First-principles data

Ir1 V1 (Pm3̄m)
functional: PBEsol
total magnetic moment: 1.59 μB per formula unit

Co1 Mg1 S2 (Pna2₁)
functional: r2SCAN+rVV10
total magnetic moment: 0.00 μB per formula unit

Pb6 Pd1 Y2 (Fm3̄m)
functional: r2SCAN
total magnetic moment: 0.00 μB per formula unit

F8 Hg2 O6 Pb1 S2 (P3̄)
functional: HSE06+D3
total magnetic moment: 0.00 μB per formula unit

Bi1 Gd5 Ni2 (I4/mcm)
functional: r2SCAN
total magnetic moment: 39.42 μB per formula unit

C1 Co2 Ir2 (P4/mmm)
functional: PW91
remark: another spin order may be lower
total magnetic moment: 4.07 μB per formula unit

MnRu2Sb (Fm-3m)
functional: r2SCAN-L
remark: other calculations of this phase find no net moment
total magnetic moment: 4.05 μB per formula unit

N6 Np1 Th3 (R3̄)
functional: r2SCAN
remark: the magnetic order is undecided
total magnetic moment: 0.00 μB per formula unit

zinc tin arsenide (P4̄m2)
functional: r2SCAN+rVV10
total magnetic moment: 0.00 μB per formula unit

Bi1 Li2 Mn1 S4 (P2/m)
functional: r2SCAN
total magnetic moment: 4.0 μB per formula unit

In4 Li1 Zr3 (I4/mmm)
functional: PBEsol
total magnetic moment: 0.00 μB per formula unit

CdCl2-type nickel iodide (R3̄m)
functional: r2SCAN+U+rVV10
remark: in its own antiferromagnetic order
total magnetic moment: 0.00 μB per formula unit

As1 Ba1 Co2 O8 P1 (R3)
functional: r2SCAN
remark: another spin order may be lower
total magnetic moment: 6.00 μB per formula unit

NiIn3 (Pnma)
functional: r2SCAN+rVV10
total magnetic moment: 0.00 μB per formula unit

Au2 Mn3 Pt1 Sb3 (P3m1)
functional: LDA (VWN)
remark: another spin order may be lower
total magnetic moment: 13.56 μB per formula unit

In2 O3 Si1 (Pnma)
functional: r2SCAN
total magnetic moment: 0.00 μB per formula unit

CaY2Po3 (P-3m1)
functional: PBEsol
total magnetic moment: 0.00 μB per formula unit

Co1 Ni6 Pt1 (P4/mmm)
functional: PW91
remark: another spin order may be lower
total magnetic moment: 5.91 μB per formula unit

Ni1 O3 Rh1 (R3̄)
functional: r2SCAN
total magnetic moment: 1.0 μB per formula unit

ZnAl2S4 (I41/a)
functional: r2SCAN
total magnetic moment: 0.00 μB per formula unit

Fe2 O5 P1 (C2/c)
functional: PBE+U
total magnetic moment: 0.00 μB per formula unit

Sr6GaRu2O12 (C2/m)
functional: r2SCAN
total magnetic moment: 5.00 μB per formula unit

P4 Tc1 (Pbca)
functional: r2SCAN
total magnetic moment: 0.00 μB per formula unit

CsBiO2 (P21/c)
functional: r2SCAN
total magnetic moment: 0.00 μB per formula unit

magnesium metaborate (I4̄)
functional: r2SCAN+U
total magnetic moment: 0.00 μB per formula unit

TlIn(PO4)F (Pna21)
functional: HSE06
total magnetic moment: 0.00 μB per formula unit

gallium(III) sulfide (R3̄m)
functional: optB86b-vdW
total magnetic moment: 0.00 μB per formula unit

BaNdMo2O6 (P4/mmm)
functional: PBE
remark: 4f moments left out
total magnetic moment: 0.00 μB per formula unit

Ba2NiUO6 (Fm-3m)
functional: r2SCAN
remark: the magnetic order is undecided
total magnetic moment: 0.00 μB per formula unit

Li1 Mg5 Rb1 Te8 Zn2 (Cm)
functional: HSEsol
total magnetic moment: 0.00 μB per formula unit

B2 Mg1 Tc2 (P4/mbm)
functional: r2SCAN
total magnetic moment: 0.00 μB per formula unit

CaMgBiI (P3m1)
functional: r2SCAN+rVV10
total magnetic moment: 0.00 μB per formula unit